Computed values

| Formula | Symmetry | Theory | Result |
|---|---|---|---|
| Sn2ClF5 | I4mm | hybrid DFT (HSE06) | unit cell volume (Z = 2) 361.3 Å³ |
| Sr2HfTiO6 | P4/mmm | DFT (PBEsol) | unit cell volume 128.9 Å³; number of atoms in the cell 10 |
| Ba2HfNbO6 | P4/mmm | DFT (PBE) | unit-cell volume (10 atoms) 144.9 Å³ |
| MgCuO2 | Pm | SevenNet-0 (machine-learned potential) | unit cell volume 201.2 Å³; number of formula units Z 4 |